DFT results

melt-quenched amorphous Ge$_{0.24}$As$_{0.12}$Te$_{0.64}$ / r2SCAN+rVV10 (remark: a learned potential made the glass; this method failed its lab check; its conductivities tend to be low) / Allen–Feldman thermal conductivity κ$_{AF}$ at room temperature 0.134 W/mK / heat diffusivity at room temperature 0.111 mm²/s
double perovskite Sr2MgUO6 / r²SCAN / wavenumber ν̃ of the most intense IR line 557 cm^-1 / infrared intensity I$_{IR}$ of the strongest IR-active phonon 1059 km/mol / total IR intensity 7339 km/mol / maximum polar LO phonon wavenumber 689 cm^-1
La4 Sn1 Te3 (#139) / r2SCAN+rVV10 / ⟨q$_{Bader}$⟩(La) 1.51 e / ⟨q$_{Bader}$⟩(Sn) -1.79 e / ⟨q$_{Bader}$⟩(Te) -1.42 e
C1 Se4 Y5 (#139) / r²SCAN / principal component of the electric field gradient at the carbon site -2.46 ×10²¹ V/m² / quadrupole asymmetry parameter for carbon 0.00
In0.625Al0.375As/AlAs0.8125Sb0.1875 on InP(001) / HSE06 with spin–orbit coupling / electron barrier from In$_{0.625}$Al$_{0.375}$As into AlAs$_{0.8125}$Sb$_{0.1875}$ 0.317 eV / hole barrier from In$_{0.625}$Al$_{0.375}$As into AlAs$_{0.8125}$Sb$_{0.1875}$ 0.026 eV / calculated bandgap of In$_{0.625}$Al$_{0.375}$As 1.149 eV / calculated bandgap of AlAs$_{0.8125}$Sb$_{0.1875}$ 1.491 eV
Co6 La12 Zn1 (#204) / r²SCAN / principal component of the electric field gradient at the lanthanum site -8.62 ×10²¹ V/m² / quadrupole asymmetry parameter for lanthanum 0.44 / magnitude of C$_Q$(La) 43.0 MHz / highest nuclear quadrupole resonance frequency of lanthanum 9.02 MHz / principal component of the electric field gradient at the cobalt site -3.29 ×10²¹ V/m² / quadrupole asymmetry parameter for cobalt 0.15
SnHPO3 (Cc) / r2SCAN+rVV10 / Pugh's ductility index (B/G) 1.10 / longitudinal elastic wave velocity (v$_l$) 3.52 km/s / shear wave velocity 2.25 km/s / average acoustic velocity 2.48 km/s / Debye temperature 306 K / glass limit of κ$_{lat}$ 0.77 W/mK
Au1 Cl3 Pb1 (#6) / mBJ (remark: doubtful) / harmonic average of the effective mass of holes over crystal directions 3.637 mₑ
chalcopyrite MgGeP$_2$ / HSE06 / calculated smallest direct band-gap energy E$_g$,dir 2.07 eV; vs observed: MgGeP2 (sphalerite, F-43m): band gap = 2.0 eV
CoN (F-43m), -4.5% uniaxial strain along [110], other dimensions held / PBEsol / electronic density of states near the Fermi level (within about 0.2 eV) 0.668 states/eV per atom / average v$_F$ 5.153 10⁵ m/s / strain energy 22.23 meV per atom / σ$_{uniaxial}$ (tensile > 0) -17.71 GPa
Ba2AgF6 (Cmce) / r²SCAN / calculated E$_g$ 1.06 eV
Mn1 P1 S3 (#162), T/K = 600 / r2SCAN+rVV10 / median phonon group velocity (heat-carrying modes, minimum-κ direction) 2.0 km/s / τ$_{median}$ of heat carriers along the axis of smallest κ 14 ps